r²SCAN predicts that FeNi6Sb [P4/mmm] has a normalized volume derivative of the magnetic moment, (V/M)(dM/dV) of 0.75 and a bulk modulus −V(∂P/∂V) of 192 GPa.
r²SCAN gives intermetallic Ni2Pt3Cu3 [Immm, #71] a normalized volume derivative of the magnetic moment, (V/M)(dM/dV) of 1.26 and a bulk modulus −V(∂P/∂V) of 209 GPa.
r²SCAN predicts that the lanthanum yttrium cobalt silicide LaYCo2Si2 [P4mm, #99] has a normalized volume derivative of the magnetic moment, (V/M)(dM/dV) of 1.06 and a bulk modulus −V(∂P/∂V) of 66.1 GPa.
r²SCAN gives intermetallic CoPd3 [R-3m, #166] a normalized volume derivative of the magnetic moment, (V/M)(dM/dV) of 0.12 and a bulk modulus −V(∂P/∂V) of 188 GPa.